## FeCrLa2B8 (space group Amm2)
TPSS results
remark: another spin order may be lower
total magnetic moment: 1.92 μB per formula unit

## zinc-blende MgTe
r2SCAN+rVV10 results
total magnetic moment: 0.00 μB per formula unit

## LaCaH5 (space group P3m1)
r2SCANh results
total magnetic moment: 0.00 μB per formula unit

## CrGa5Mn4Li5Te15 (space group Cm)
r2SCAN results
remark: the magnetic order is undecided
total magnetic moment: 4.00 μB per formula unit

## NbTlCl3 (space group P-6)
r2SCAN+U results
total magnetic moment: 0.00 μB per formula unit

## TiGa2 (space group I41/amd)
r2SCAN results
total magnetic moment: 0.00 μB per formula unit

## RbNi3Se4 (space group P6/mmm)
r2SCAN results
total magnetic moment: 0.00 μB per formula unit

## Sc2AgKSe4 (space group Imma)
r2SCAN results
total magnetic moment: 0.00 μB per formula unit

## sulvanite-type TaCu3S4
r2SCAN results
total magnetic moment: 0.00 μB per formula unit

## InPb2I5 (space group I4/mcm)
rev-vdW-DF2 results
total magnetic moment: 0.00 μB per formula unit

## Cr3Tl2O12 (space group C2/c)
r2SCAN+U results
total magnetic moment: 0.00 μB per formula unit

## Na2GeVO5 (space group P4/nmm)
HSE06 results
total magnetic moment: 0.00 μB per formula unit